formula, symmetry, functional, result, measured
C11H9N5O6, "P-1, triclinic", r2SCAN+rVV10, energy above the convex hull 402 meV atom⁻¹; cohesive energy of the solid 4.94 eV per atom; crystal density 1.72 g/cm^3, -
C16H16I2O14Zn2, "C2, monoclinic", r2SCAN+rVV10, energy above the convex hull 155 meV atom⁻¹; cohesive energy of the solid 4.82 eV per atom; crystal density 2.37 g/cm^3; formation energy per atom including spin-orbit coupling -0.684 eV per atom, -
Br8CeSn2Tl, "P2/m, monoclinic", r2SCAN+U, energy above the convex hull 56 meV atom⁻¹; crystal density 4.49 g/cm^3, -
InLiPaSe3, "P21/m, monoclinic", r2SCAN+rVV10, energy above the convex hull 96 meV atom⁻¹; cohesive energy of the solid 4.40 eV per atom; crystal density 5.84 g/cm^3; formation energy per atom including spin-orbit coupling -1.188 eV per atom, -
Mg3O4Zn, "Cmmm, orthorhombic", r²SCAN, energy above the convex hull 24 meV atom⁻¹; cohesive energy of the solid 4.86 eV per atom; crystal density 4.47 g/cm^3, -
MnO8S2, "R3, rhombohedral", r2SCAN+U, energy above the convex hull 46 meV atom⁻¹; crystal density 3.07 g/cm^3, -
Cd3Cl8Mn, "R-3m, rhombohedral", r2SCAN+U+rVV10, energy above the convex hull 3 meV atom⁻¹; crystal density 3.86 g/cm^3, -
H2Yb, "Pnma, orthorhombic", r²SCAN, energy above the convex hull 0.0 meV atom⁻¹; cohesive energy of the solid 2.94 eV per atom; crystal density 8.84 g/cm^3; formation energy per atom including spin-orbit coupling -0.699 eV per atom, "density 8.09 g/cm³ (orthorhombic), formation enthalpy -42.1 kcal/mol, or -0.609 eV/atom (298 K)"